DFT results

TiAlN₂(001) [rock salt (100)]/InS(100) interface; r2SCAN+rVV10 with HSE06 band edges (remark: this method failed a lab check: a barrier's change between two metals on one substrate); n-type SBH 0.48 eV; p-type SBH 1.41 eV
PtSi(101)/Sn₂S₃(101) interface; r2SCAN+rVV10 with HSE06 band edges (remark: this method failed a lab check: a barrier's change between two metals on one substrate); n-type SBH 0.62 eV; p-type SBH 0.60 eV
germanium substituting for gallium at the Pt(110)/β-Ga₂O₃(100) interface, sheet concentration of 1.89×10¹⁴ atoms/cm²; HSE06 hybrid DFT (remark: a lone dopant may differ; an idealized interface; the same calculation in r2SCAN failed its lab check on Si and Ge); electron SBH 0.85 eV; p-type Schottky barrier height 3.34 eV
Ca(110)/AgGaTe₂(101) interface; r2SCAN+rVV10 with HSE06 band edges (remark: this method failed a lab check: a barrier's change between two metals on one substrate); n-type SBH 0.11 eV; p-type SBH 0.95 eV
In(001)/CsICl₂(12-32) interface; r2SCAN+rVV10 with HSE06 band edges (remark: this method failed a lab check: a barrier's change between two metals on one substrate); n-type SBH 0.688 eV; p-type SBH 2.52 eV
Tb(0001)/WSe₂(0001) interface; r2SCAN+rVV10 with HSE06 band edges (remark: this method failed a lab check: a barrier's change between two metals on one substrate; 4f levels left out); n-type SBH 0.46 eV; p-type SBH 0.96 eV
YSi/ZnO(10-10); r2SCAN with HSE06 band edges (remark: this method failed its lab check); n-type SBH -0.51 eV; p-type SBH 3.00 eV
LaZn/c-BN(110); r2SCAN with HSE06 band edges (remark: this method failed its lab check); n-type SBH 2.44 eV; p-type SBH 3.34 eV
Fd-3m YIr2(111) on P-3m1 Ge2As2Te5(0001); r2SCAN+rVV10 with HSE06 band edges (remark: this method failed a lab check: a barrier's change between two metals on one substrate); n-type SBH 0.02 eV
CuZn(110)–BAs(110) interface; r2SCAN+rVV10 with HSE06 band edges; n-type SBH 1.54 eV
Fm-3m VN(100) on Pa-3 PtP2(100); r2SCAN+rVV10 with HSE06 band edges (remark: this method failed a lab check: a barrier's change between two metals on one substrate); n-type SBH 1.26 eV; p-type SBH 0.49 eV
PdTe₂(0001)/WSe₂(0001) interface; r2SCAN+rVV10 with HSE06 band edges (remark: this method failed a lab check: a barrier's change between two metals on one substrate); n-type SBH 1.06 eV; p-type SBH 0.36 eV
CoGe(001)/Sr₃Ti₂O₇(001) interface; r2SCAN+rVV10 with HSE06 band edges (remark: this method failed a lab check: a barrier's change between two metals on one substrate); n-type SBH 0.47 eV; p-type SBH 2.98 eV
In/AlAs(110); r2SCAN with HSE06 band edges (remark: this method failed a lab check: a barrier's change between two contacts on one III–V crystal; this method failed a lab check: a barrier's change between two nitrides or other such compounds on Si or Ge); n-type SBH 1.15 eV; p-type SBH 0.85 eV
HfZn₂/Si(110); r2SCAN with HSE06 band edges (remark: this method failed its lab check); n-type SBH 0.34 eV; p-type SBH 0.78 eV
TiNiGa/β-Ga₂O₃(010); r2SCAN with HSE06 band edges (remark: this method failed its lab check); n-type SBH 0.03 eV; p-type SBH 4.15 eV